First-principles data

At the r²SCAN+U level, Sr2CrSbO6 [I4/m] shows an average spin moment ms per Cr site including the moments it induces of 3 μ_B.
At the DD-RSH-CAM level, an O self-interstitial (O_{i}) in Y3IrO6 [R-3, rhombohedral] (remark: further charges may be stable) shows an acceptor ionization energy (-/0) of 1.54 eV, a (-/0) defect level below the bottom of the conduction band of 3.74 eV, a (2-/-) defect level above the top of the valence band of 1.68 eV and a (2-/-) defect level below the bottom of the conduction band of 3.60 eV.
At the r2SCAN level, Y2Rh5Ge2Bi [P4/mbm, tetragonal] shows a Vzz at the Y nucleus of 4.01 ×10²¹ V/m², an yttrium electric field gradient (EFG) asymmetry parameter of 0.93, a Vzz at the Ge nucleus of -5.18 ×10²¹ V/m², a germanium electric field gradient (EFG) asymmetry parameter of 0.24, a modulus of the germanium nuclear quadrupole coupling e²Qq/h of 24.6 MHz and a Ge NQR frequency ν_NQR (highest line) of 4.08 MHz.
According to r²SCAN+rVV10, P63/mmc Co(0001) on P63mc InN(0001)A has a d_min (film–substrate) of 1.83 Å and an interface dipole (ID) of 0.298 eV.
At the r²SCAN with spin–orbit coupling level, anti-Ruddlesden-Popper Ca4P2O shows an undoped Seebeck coefficient at 900 K in the density-of-states scattering model of -860 μV/K.
At the r2SCAN level, Ti3TaC [C2/m, monoclinic] shows an unscreened intraband plasma energy of 2.57 eV, a minimum unscreened ħω_p over polarizations of 2.17 eV, a lowest plasmon frequency of 20.11 eV, an αs (opaque sample) of 44 %, a daylight transmittance of a 10 nm film of 26 % and a hyperbolic window width of 0.00 eV.
At the r²SCAN+rVV10 level, C7H4IN [P2_1/c, monoclinic] shows a n(C 2p) per atom summed over filled states of 2.8, a DOS-weighted average of E − E_VBM over occupied C 2p states of -4.74 eV, a n(H 1s) per atom summed over filled states of 0.7, a DOS-weighted average of E − E_VBM over occupied H 1s states of -5.80 eV, a n(N 2p) per atom summed over filled states of 3.5 and a DOS-weighted average of E − E_VBM over occupied N 2p states of -3.20 eV.
According to r²SCAN+U, SrNiCoF6 [P-31c, trigonal] (at 300 K) has a 50% thermal conductivity accumulation frequency of 54 1/cm and a 90% thermal conductivity accumulation frequency of 129 1/cm.
At the r²SCAN+rVV10 level, luzonite-type In0.25Ga0.75As shows a mean atomic volume of 23.9 Å³ per atom.
At the MACE-MPA-0+D3(BJ) (machine-learned potential) level, La2Te2S [R-3m, rhombohedral] (+3% biaxial strain in the (0001) plane, other dimensions held) shows a strain-induced change in total energy of 11.77 meV/atom and a ⟨σ∥⟩ (tension positive) of 1.734 GPa.
According to r²SCAN+U shifted to the HSE06 gap, CoMnO4 [C2/c, monoclinic] has a n(0) of 2.64, a high-frequency relative permittivity of 6.97, a refractive index at a wavelength of 589 nm of 2.90, a long-wavelength birefringence of 0.104, a refractive-index anisotropy at 589 nm of 0.145 and a direct absorption edge (α = 1 μm⁻¹) of 2.69 eV.
At the SevenNet-l3i5+D3(BJ) (machine-learned potential) level, In2SnSi3O11 [P1, triclinic] shows a wavenumber of the lowest-lying optical phonon at the Brillouin zone centre (negative if imaginary) of 74.28 1/cm.
According to r2SCAN, the (21-30) surface of Y6Ni20P13 [P-6] (ending in YNi over Y) has a WF of 3.17 eV.
According to r²SCAN with HSE06 band edges, S on Sn's site in La2SnS5 [Pbam] (in the growth that favours it most) (remark: further charges may be stable) has a defect formation enthalpy with the Fermi energy at midgap of 2.10 eV.
At the r2SCAN level, Pt3Zn10 [Cm, monoclinic] shows an intraband plasma frequency of 3.76 eV, a vF,rms of 5.78 ×10⁵ m/s, a ρ0λ product of 21.8 ×10⁻¹⁶ Ω m², a minimum plasma frequency of 3.46 eV, a largest principal plasma frequency of 4.24 eV and a ρ × λ (best axis) of 17.8 ×10⁻¹⁶ Ω m².
According to r²SCAN+rVV10, C8H6F8N4O8 [P2_1/c, monoclinic] has an electron m* at 4° relative to [101] of 2.7 m0 and an electron m* at 18° relative to [10−1] of 18 m0.